Computed values

At the PBEsol level, Co3 Li1 Na2 O6 in C2/m shows an average bond length from Li to its 6 closest atoms of 2.224 Å and an average bond length from Na to its 6 closest atoms of 2.260 Å.